DFT results

Ba4Pd (I4/mmm) / r2SCAN+rVV10 / fraction of daylight transmitted by a 10-nm-thick film 49 % / bandwidth of hyperbolic dispersion 0.00 eV / average imaginary part of the interband relative permittivity (800–2500 nm) 25
AgCsCl3 (#139) / r2SCAN+rVV10 / fraction of daylight transmitted by a 10-nm-thick film 87 % / bandwidth of hyperbolic dispersion 0.00 eV / average imaginary part of the interband relative permittivity (800–2500 nm) 11
La3BaS4 (#194) / r2SCAN+rVV10 / fraction of daylight transmitted by a 10-nm-thick film 82 % / bandwidth of hyperbolic dispersion 0.00 eV / average imaginary part of the interband relative permittivity (800–2500 nm) 12
Ni4CaSrSi2 (#187) / r²SCAN / fraction of daylight transmitted by a 10-nm-thick film 38 % / bandwidth of hyperbolic dispersion 0.75 eV / average imaginary part of the interband relative permittivity (800–2500 nm) 8.5
Sr2Au (Pnnm) / r²SCAN / fraction of daylight transmitted by a 10-nm-thick film 45 % / bandwidth of hyperbolic dispersion 0.00 eV / average imaginary part of the interband relative permittivity (800–2500 nm) 23
9R Li / r²SCAN / fraction of daylight transmitted by a 10-nm-thick film 71 % / bandwidth of hyperbolic dispersion 0.00 eV / average imaginary part of the interband relative permittivity (800–2500 nm) 2.6
Al6Au2Pd (#71) / r²SCAN / fraction of daylight transmitted by a 10-nm-thick film 73 % / bandwidth of hyperbolic dispersion 0.00 eV / average imaginary part of the interband relative permittivity (800–2500 nm) 13
Zn2Ag5Sr (#71) / r²SCAN / fraction of daylight transmitted by a 10-nm-thick film 40 % / bandwidth of hyperbolic dispersion 0.00 eV / average imaginary part of the interband relative permittivity (800–2500 nm) 42
NbWSeS3 (Pm) / r2SCAN+rVV10 / fraction of daylight transmitted by a 10-nm-thick film 52 % / bandwidth of hyperbolic dispersion 0.24 eV / average imaginary part of the interband relative permittivity (800–2500 nm) 6.3
CaYSc2Se4 (P2/m) / r²SCAN / fraction of daylight transmitted by a 10-nm-thick film 82 % / bandwidth of hyperbolic dispersion 0.00 eV / average imaginary part of the interband relative permittivity (800–2500 nm) 10
BiSc2WO8 (Cmmm) / r²SCAN / fraction of daylight transmitted by a 10-nm-thick film 78 % / bandwidth of hyperbolic dispersion 0.99 eV / average imaginary part of the interband relative permittivity (800–2500 nm) 0.01
Y2PSe (#59) / r²SCAN / fraction of daylight transmitted by a 10-nm-thick film 80 % / bandwidth of hyperbolic dispersion 0.00 eV / average imaginary part of the interband relative permittivity (800–2500 nm) 10